hydrogen sulfide [I41/acd, no. 142]
functional: r²SCAN+rVV10
energy above hull (E_hull): 41 meV atom⁻¹
E_coh per atom: 2.72 eV atom⁻¹
D_calc: 1.20 g/cc
experiment: H2S (phase not stated): density 1.12 g/cm³ (187.6 K, solid at melting point)

CoFeBr6 [C2/m, no. 12]
functional: r²SCAN+U+rVV10
energy above hull (E_hull): 133 meV atom⁻¹
D_calc: 4.42 g/cc

SbNS [P21/c]
functional: r²SCAN+rVV10
energy above hull (E_hull): 90 meV atom⁻¹
E_coh per atom: 3.66 eV atom⁻¹
D_calc: 3.06 g/cc
SOC-corrected formation energy: -0.100 eV atom⁻¹

C20H22N2O10 [P-1]
functional: r²SCAN+rVV10
energy above hull (E_hull): 184 meV atom⁻¹
E_coh per atom: 4.95 eV atom⁻¹
D_calc: 1.63 g/cc

CrSO4·5H2O [P-1, no. 2]
functional: r²SCAN+U+rVV10
energy above hull (E_hull): 45 meV atom⁻¹
D_calc: 2.19 g/cc

ScIn2AlO6 [R3, no. 146]
functional: r2SCAN
energy above hull (E_hull): 64 meV atom⁻¹
E_coh per atom: 5.60 eV atom⁻¹
D_calc: 5.88 g/cc

CsSb(PO4)2 [R-3, no. 148]
functional: r2SCAN
energy above hull (E_hull): 0.0 meV atom⁻¹
E_coh per atom: 4.92 eV atom⁻¹
D_calc: 3.92 g/cc
SOC-corrected formation energy: -2.185 eV atom⁻¹

K2Na3TlI6 [C2/m, no. 12]
functional: r²SCAN+rVV10
energy above hull (E_hull): 12 meV atom⁻¹
E_coh per atom: 2.77 eV atom⁻¹
D_calc: 4.11 g/cc
SOC-corrected formation energy: -1.383 eV atom⁻¹